- BeK4P2 (R-3m, no. 166): DFT-PBEsol unit-cell volume (hexagonal axes) 658.3 Å³, number of formula units Z 3
- RhTi3 (Fm-3m, no. 225): DFT-r2SCAN (remark: not the ground state) unit cell volume (16 atoms) 251.9 Å³
- Ru2ScZr2Mg (I4mm, no. 107): DFT-r2SCAN cell volume V 451.5 Å³, number of formula units Z 4
- half-Heusler SnAuMg (F-43m, no. 216): DFT-PBE unit cell volume (Z = 4) 275.9 Å³, volume per atom 22.99 Å³
- YCaC4 (Cmmm, no. 65): DFT-r2SCAN unit cell volume 175.1 Å³, number of atoms in the cell 12, volume per atom 14.59 Å³
- BiGaAg2GeO6 (C2, no. 5): DFT-PBEsol cell volume 320.3 Å³, number of atoms in the cell 22
- CuNi2Ge4 (R-3m, no. 166): DFT-r2SCAN cell volume V (hexagonal axes) 309.9 Å³, number of formula units Z 3
- magnesium aluminium oxide spinel (Fd-3m, no. 227): MACE-MPA-0 (a learned potential that was trained on PBE), at its own relaxed structure and not DFT's unit cell volume (Z = 8) 543.2 Å³
- half-Heusler hafnium nickel stannide: PET-OMat-S (machine-learned potential) unit cell volume 227.3 Å³, number of atoms in the cell 12
- Cr4FeNaS8 (F-43m, no. 216): DFT-HSE06 cell volume 1054 Å³, number of formula units Z 4, volume per atom 18.83 Å³
- AgLi4 (I4/m, no. 87): PET-MAD-S 1.6 (machine-learned potential) volume of the unit cell 171.9 Å³, number of formula units Z 2
- Pd5Ca (P6/mmm, no. 191): DFT-r2SCAN unit cell volume (6 atoms) 107.3 Å³, volume per atom 17.89 Å³
- FeRbF6 (R-3m, no. 166): DFT-r2SCAN unit cell volume (hexagonal axes, Z = 3) 364.2 Å³, volume per atom 15.17 Å³
- Sr2ZnWO6 (I4/m): DFT-PBEsol unit cell volume 246.8 Å³, number of formula units Z 2, volume per atom 12.34 Å³
- InCu2Rh3 (P4/mmm, no. 123): PET-OMat-S (machine-learned potential) unit cell volume (6 atoms) 86.34 Å³
- Ga3B3As4Sb2 (P3m1, no. 156): DFT-r2SCAN unit-cell volume (12 atoms) 238.4 Å³, volume per atom 19.87 Å³